Computed values

Cs2PoBr6 [Fm-3m] was studied in r2SCAN with spin–orbit coupling, where its r2SCAN+SOC band gap equals 1.99 eV.
Free carriers (electrons) in cadmium hexacyanoosmate(II) [P-31m] was studied in HSE06 with spin–orbit coupling, where its maximum PF/τ at 300 K with a Seebeck coefficient of at least 100 μV/K in magnitude equals 3.3 ×10¹⁰ W/(m K² s).
Within GGA-PBEsol, indium orthovanadate [I41/a] (+1.5% [100]/[001] shear strain) is found to have an E_strain of 0.216 meV atom⁻¹ and a σ_shear of 0.450 GPa.
Ba2Po3 [P-1] was studied in r2SCAN+rVV10, where its number of 5p electrons per barium atom in filled states equals 6.0, its DOS-weighted average of E − E_VBM over occupied Ba 5p states equals -13.65 eV, its number of 6p electrons per polonium atom in filled states equals 4.9 and its DOS-weighted average of E − E_VBM over occupied Po 6p states equals -1.85 eV.
BiBeB3O7 [Pc] was studied in r²SCAN, where its hole self-trapping energy equals 0.70 eV and its separation between the STH level and the top of the valence band equals 2.20 eV.
C13H28N2O13 [P1] was studied in r2SCAN+rVV10, where its bulk modulus B equals 22 GPa.
Within r²SCAN, Sr2Pd6GaSn [C2/m] is found to have an abs. cross section per particle volume (small sphere in water, 400–700 nm) of 19 μm²/μm³ and an abs. cross section per particle volume (small sphere in water, 700–1350 nm) of 7.7 μm²/μm³.
LaAl(BO3)2 [R-3] (absolute temperature 600 K) was studied in r²SCAN, where its cutoff frequency for 50% of the phonon heat transport in 100 nm grains equals 96 1/cm and its cutoff frequency for 90% of the phonon heat transport in 100 nm grains equals 429 1/cm.
Within HSE, a vacancy on the Ba sublattice in BaGeOF4 [Pbcm] is found to have an E(2+/1-) - E_VBM of 1.04 eV, an E_CBM - E(2+/1-) of 5.24 eV, an E(1-/2-) - E_VBM of 1.34 eV and an E_CBM - E(1-/2-) of 4.94 eV.
Within r²SCAN, LaAuZnIn [F-43m] is found to have an unscreened free-electron (Drude) plasma energy of 6.07 eV, a lowest bulk plasmon energy of 12.36 eV, a Q_LSP (−ε′/ε″) at 633 nm of 1.0, a solar-weighted absorptance of an optically thick sample of 33 %, a daylight transmission at 10 nm thickness of 35 % and an average interband ε₂ between 800 and 2500 nm of 35.
C30H26MnN4O4S2 [P-1] was studied in r2SCAN with spin–orbit coupling, where its MAE equals 0.019 meV per magnetic atom and its spin-only magnetisation equals 0.09 T.
Within optB86b-vdW, VFeSb [P63/mmc] (-1.5% uniaxial strain along [1-100]) (remark: doubtful) is found to have a magnetic moment per atom of 0.14 μ_B/atom.